First-principles data

At the DFT (r2SCAN) level, Zr6PtSn2 [P-62m] shows a bare intraband plasma frequency ħω_p of 3.66 eV, a minimum unscreened plasma energy over polarizations of 2.23 eV, a lowest plasmon excitation energy of 15.54 eV, a LSPR quality factor −ε′/ε″ (λ = 633 nm) of 0.01, a solar absorptance at zero transmittance of 44 % and a VLT (10 nm film) of 27 %.
According to DFT (r2SCAN), Y2HfIr4Ge3 [P-4m2] has a bare intraband plasma frequency ħω_p of 3.05 eV, a minimum unscreened plasma energy over polarizations of 2.46 eV, a lowest plasmon excitation energy of 17.79 eV, a solar absorptance at zero transmittance of 52 %, a VLT (10 nm film) of 30 % and a spectral width of the hyperbolic regime of 0.00 eV.
According to DFT (r2SCAN), Ti3Ni3Pt2 [Pmmm] has a bare intraband plasma frequency ħω_p of 3.81 eV, a minimum unscreened plasma energy over polarizations of 3.11 eV, a lowest plasmon excitation energy of 12.21 eV, a solar absorptance at zero transmittance of 40 %, a VLT (10 nm film) of 15 % and a spectral width of the hyperbolic regime of 0.00 eV.
At the DFT (r2SCAN) level, LaAu2Ga3 [P6/mmm] shows a bare intraband plasma frequency ħω_p of 6.38 eV, a minimum unscreened plasma energy over polarizations of 6.31 eV, a lowest plasmon excitation energy of 12.90 eV, a LSPR quality factor −ε′/ε″ (λ = 633 nm) of 0.46, a solar absorptance at zero transmittance of 32 % and a VLT (10 nm film) of 23 %.
According to DFT (r2SCAN), BaAu2GaSn [I-4m2] has a bare intraband plasma frequency ħω_p of 5.20 eV, a minimum unscreened plasma energy over polarizations of 3.53 eV, a lowest plasmon excitation energy of 11.27 eV, a LSPR quality factor −ε′/ε″ (λ = 633 nm) of 0.31, a solar absorptance at zero transmittance of 36 % and a VLT (10 nm film) of 27 %.
At the DFT (r2SCAN) level, SrCaAgGa [F-43m] shows a bare intraband plasma frequency ħω_p of 4.79 eV, a lowest plasmon excitation energy of 10.72 eV, a LSPR quality factor −ε′/ε″ (λ = 633 nm) of 0.08, a solar absorptance at zero transmittance of 37 %, a VLT (10 nm film) of 38 % and an average interband ε₂ between 800 and 2500 nm of 19.
At the DFT (r2SCAN) level, La2Zn15Al2 [R-3m] shows a bare intraband plasma frequency ħω_p of 4.08 eV, a minimum unscreened plasma energy over polarizations of 3.82 eV, a lowest plasmon excitation energy of 12.60 eV, a LSPR quality factor −ε′/ε″ (λ = 633 nm) of 0.11, a solar absorptance at zero transmittance of 33 % and a VLT (10 nm film) of 10 %.
At the DFT (r2SCAN) level, Nb5Si3 [I4/mcm] shows a bare intraband plasma frequency ħω_p of 3.05 eV, a minimum unscreened plasma energy over polarizations of 2.90 eV, a lowest plasmon excitation energy of 20.47 eV, a solar absorptance at zero transmittance of 41 %, a VLT (10 nm film) of 20 % and a spectral width of the hyperbolic regime of 0.00 eV.
According to DFT (r2SCAN), LaAg2Zn10 [Fmmm] has a bare intraband plasma frequency ħω_p of 4.99 eV, a minimum unscreened plasma energy over polarizations of 4.32 eV, a lowest plasmon excitation energy of 11.11 eV, a LSPR quality factor −ε′/ε″ (λ = 633 nm) of 0.48, a solar absorptance at zero transmittance of 28 % and a VLT (10 nm film) of 17 %.
At the DFT (r2SCAN) level, Ta4Nb3Zn [P4/mmm] shows a bare intraband plasma frequency ħω_p of 5.75 eV, a minimum unscreened plasma energy over polarizations of 3.72 eV, a lowest plasmon excitation energy of 20.46 eV, a LSPR quality factor −ε′/ε″ (λ = 633 nm) of 0.32, a solar absorptance at zero transmittance of 34 % and a VLT (10 nm film) of 24 %.
According to DFT (r2SCAN), W5As4 [I4/m] has a bare intraband plasma frequency ħω_p of 3.74 eV, a minimum unscreened plasma energy over polarizations of 2.66 eV, a lowest plasmon excitation energy of 23.07 eV, a solar absorptance at zero transmittance of 48 %, a VLT (10 nm film) of 24 % and a spectral width of the hyperbolic regime of 0.00 eV.
According to DFT (r2SCAN), HfZnGe [I4/mmm] has a bare intraband plasma frequency ħω_p of 4.56 eV, a minimum unscreened plasma energy over polarizations of 3.20 eV, a lowest plasmon excitation energy of 17.19 eV, a solar absorptance at zero transmittance of 47 %, a VLT (10 nm film) of 24 % and a spectral width of the hyperbolic regime of 0.00 eV.
At the DFT (r2SCAN) level, SrCuIn4 [Cmcm] shows a bare intraband plasma frequency ħω_p of 5.02 eV, a minimum unscreened plasma energy over polarizations of 4.75 eV, a lowest plasmon excitation energy of 11.36 eV, a LSPR quality factor −ε′/ε″ (λ = 633 nm) of 0.86, a solar absorptance at zero transmittance of 26 % and a VLT (10 nm film) of 20 %.
At the r2SCAN+rVV10 level, CaHfBi [P4/nmm] shows a bare intraband plasma frequency ħω_p of 2.76 eV, a minimum unscreened plasma energy over polarizations of 0.74 eV, a lowest plasmon excitation energy of 14.02 eV, an interband absorption onset energy of 0.60 eV, a LSPR quality factor −ε′/ε″ (λ = 633 nm) of 0.00 and a solar absorptance at zero transmittance of 56 %.
According to r2SCAN+rVV10, Y4SnAsTe2 [P2/m] has a bare intraband plasma frequency ħω_p of 3.45 eV, a minimum unscreened plasma energy over polarizations of 3.26 eV, a lowest plasmon excitation energy of 15.57 eV, a solar absorptance at zero transmittance of 63 %, a VLT (10 nm film) of 44 % and a spectral width of the hyperbolic regime of 0.00 eV.
At the DFT (r2SCAN) level, La2YAg2 [P4/mbm] shows a bare intraband plasma frequency ħω_p of 2.50 eV, a minimum unscreened plasma energy over polarizations of 2.45 eV, a lowest plasmon excitation energy of 11.20 eV, a LSPR quality factor −ε′/ε″ (λ = 633 nm) of 0.64, a solar absorptance at zero transmittance of 36 % and a VLT (10 nm film) of 39 %.
At the DFT (r2SCAN) level, Y3Al4 [Cmcm] shows a bare intraband plasma frequency ħω_p of 2.53 eV, a minimum unscreened plasma energy over polarizations of 2.04 eV, a lowest plasmon excitation energy of 13.39 eV, a LSPR quality factor −ε′/ε″ (λ = 633 nm) of 0.02, a solar absorptance at zero transmittance of 44 % and a VLT (10 nm film) of 31 %.
At the DFT (r2SCAN) level, Ca2Au3Al4Si [P-4m2] shows a bare intraband plasma frequency ħω_p of 5.30 eV, a minimum unscreened plasma energy over polarizations of 3.77 eV, a lowest plasmon excitation energy of 13.38 eV, a LSPR quality factor −ε′/ε″ (λ = 633 nm) of 0.42, a solar absorptance at zero transmittance of 34 % and a VLT (10 nm film) of 31 %.
According to DFT (r2SCAN), CaAgZn4 [F-43m] has a bare intraband plasma frequency ħω_p of 4.76 eV, a lowest plasmon excitation energy of 11.50 eV, a LSPR quality factor −ε′/ε″ (λ = 633 nm) of 0.57, a solar absorptance at zero transmittance of 30 %, a VLT (10 nm film) of 18 % and an average interband ε₂ between 800 and 2500 nm of 52.
According to DFT (r2SCAN), LaAg8Al4 [I4/mmm] has a bare intraband plasma frequency ħω_p of 4.62 eV, a minimum unscreened plasma energy over polarizations of 4.43 eV, a lowest plasmon excitation energy of 8.34 eV, a LSPR quality factor −ε′/ε″ (λ = 633 nm) of 0.57, a solar absorptance at zero transmittance of 33 % and a VLT (10 nm film) of 27 %.
According to DFT (r2SCAN), TbPdIn [P-62m] has a bare intraband plasma frequency ħω_p of 3.76 eV, a minimum unscreened plasma energy over polarizations of 2.96 eV, a solar absorptance at zero transmittance of 45 %, a VLT (10 nm film) of 26 % and an average interband ε₂ between 800 and 2500 nm of 27.
At the DFT (r2SCAN) level, Y6Zn2Bi [Immm] shows a bare intraband plasma frequency ħω_p of 1.47 eV, a minimum unscreened plasma energy over polarizations of 1.21 eV, a lowest plasmon excitation energy of 12.86 eV, a LSPR quality factor −ε′/ε″ (λ = 633 nm) of 0.12, a solar absorptance at zero transmittance of 45 % and a VLT (10 nm film) of 34 %.
At the DFT (r2SCAN) level, Bi2PdO4 [I4cm] shows a bare intraband plasma frequency ħω_p of 1.60 eV, a minimum unscreened plasma energy over polarizations of 1.43 eV, a lowest plasmon excitation energy of 0.67 eV, an interband absorption onset energy of 1.19 eV, a photon-energy span of the clear window above the plasmon of 0.51 eV and a solar absorptance at zero transmittance of 79 %.
According to r2SCAN+rVV10, La2SnSe [I41/amd] has a bare intraband plasma frequency ħω_p of 1.55 eV, a lowest plasmon excitation energy of 11.75 eV, a solar absorptance at zero transmittance of 60 %, a VLT (10 nm film) of 42 %, a spectral width of the hyperbolic regime of 0.00 eV and an average interband ε₂ between 800 and 2500 nm of 17.
According to DFT (r2SCAN), HfZrCoRh [F-43m] has a bare intraband plasma frequency ħω_p of 4.35 eV, a lowest plasmon excitation energy of 12.73 eV, a solar absorptance at zero transmittance of 45 %, a VLT (10 nm film) of 30 % and an average interband ε₂ between 800 and 2500 nm of 34.
According to DFT (r2SCAN), La4ON3 [Cmmm] has a bare intraband plasma frequency ħω_p of 3.90 eV, a minimum unscreened plasma energy over polarizations of 3.85 eV, a lowest plasmon excitation energy of 1.46 eV, a photon-energy span of the clear window above the plasmon of 0.33 eV, a solar absorptance at zero transmittance of 63 % and a VLT (10 nm film) of 78 %.
According to DFT (r2SCAN), Mg6PdZn [I4/mmm] has a bare intraband plasma frequency ħω_p of 6.90 eV, a minimum unscreened plasma energy over polarizations of 6.28 eV, a lowest plasmon excitation energy of 11.47 eV, a LSPR quality factor −ε′/ε″ (λ = 633 nm) of 1.3, a solar absorptance at zero transmittance of 19 % and a VLT (10 nm film) of 19 %.
At the DFT (r2SCAN) level, PdSnAs [F-43m] shows a bare intraband plasma frequency ħω_p of 6.14 eV, a lowest plasmon excitation energy of 15.86 eV, a LSPR quality factor −ε′/ε″ (λ = 633 nm) of 0.14, a solar absorptance at zero transmittance of 40 %, a VLT (10 nm film) of 20 % and an average interband ε₂ between 800 and 2500 nm of 12.
According to DFT (r2SCAN), Mg8Rh2Pd [C2/m] has a bare intraband plasma frequency ħω_p of 4.97 eV, a minimum unscreened plasma energy over polarizations of 4.71 eV, a lowest plasmon excitation energy of 12.71 eV, a LSPR quality factor −ε′/ε″ (λ = 633 nm) of 0.41, a solar absorptance at zero transmittance of 34 % and a VLT (10 nm film) of 31 %.
At the r2SCAN+rVV10 level, Ba2ScPd3Sb4 [P-4m2] shows a bare intraband plasma frequency ħω_p of 2.81 eV, a minimum unscreened plasma energy over polarizations of 1.26 eV, a lowest plasmon excitation energy of 12.19 eV, a solar absorptance at zero transmittance of 54 %, a VLT (10 nm film) of 36 % and a spectral width of the hyperbolic regime of 0.00 eV.
According to DFT (r2SCAN), CaCu5Al7 [Imm2] has a bare intraband plasma frequency ħω_p of 5.23 eV, a minimum unscreened plasma energy over polarizations of 4.79 eV, a lowest plasmon excitation energy of 15.78 eV, a LSPR quality factor −ε′/ε″ (λ = 633 nm) of 0.08, a solar absorptance at zero transmittance of 34 % and a VLT (10 nm film) of 13 %.
At the DFT (r2SCAN) level, Sr2In2Al [C2/m] shows a bare intraband plasma frequency ħω_p of 2.68 eV, a minimum unscreened plasma energy over polarizations of 1.64 eV, a lowest plasmon excitation energy of 10.93 eV, a solar absorptance at zero transmittance of 45 %, a VLT (10 nm film) of 21 % and a spectral width of the hyperbolic regime of 0.00 eV.